{"formula": "Hf₂In₂N", "sg": "R-3m", "xc": "r2SCAN", "formation energy per atom [eV atom⁻¹]": -0.89}
{"formula": "Mo₂Mn₃Ni", "sg": "P6₃/mmc", "xc": "r2SCAN", "formation energy per atom [eV atom⁻¹]": 0.06}
{"formula": "tin disulfide", "sg": "Fd-3m", "xc": "PBEsol", "formation energy per atom [eV atom⁻¹]": -0.44, "observed": "SnS2 (berndtite, P-3m1): formation enthalpy = -40 kcal/mol, or -0.578 eV/atom"}
{"formula": "Y₄Ag₃Al", "sg": "P4/mmm", "xc": "r2SCAN", "formation energy per atom [eV atom⁻¹]": -0.36}